r2SCAN+rVV10 predicts that rhombohedral Cr3MnTe8 (R-3m, No. 166) has a layer net moment of 10.57 μB per formula unit, a layer thickness between outermost nuclei of 3.32 Å, a layer spacing in the crystal of 6.41 Å and a shortest contact between layers of 3.93 Å. r2SCAN+rVV10 gives orthorhombic CuC5O2N2H3Br (Pmc2_1, No. 26) a layer net moment of 1 μB per formula unit, a layer thickness between outermost nuclei of 7.80 Å, a layer spacing in the crystal of 6.40 Å and a shortest contact between layers of 2.77 Å.